Computed values

Boltzmann equation in PET-MAD, on a structure that the potential relaxed and DFT didn't, with Cu's mass set to 27 gives CuAu-ordered copper aluminum sulfide (temperature: 300, mass of: Cu, mass: 27.0) an average lattice thermal conductivity at 300 K from the Boltzmann transport equation (machine-learned potential, mass of one element changed) of 12.60 W m-1 K-1, a phonon thermal conductivity κph in the best heat-conducting direction at 300 K with the mass of one atomic species altered (Boltzmann transport, machine learning interatomic potential) of 13.95 W m-1 K-1, a lowest directional κL at 300 K from the phonon Boltzmann transport equation using a machine-learning interatomic potential, with one element's mass modified of 9.90 W m-1 K-1, a ratio of maximum to minimum directional lattice thermal conductivity at 300 K from the Boltzmann transport equation with a machine learning potential and a modified atomic mass for one element of 1.41, an average κL at 300 K without isotope scattering (MLIP, BTE, one element's mass altered) of 12.66 W m-1 K-1 and an average fractional linewidth Γ/ω at T = 300 K from the ML-potential phonon BTE with a fictitious mass for one atomic species of 2.20 %.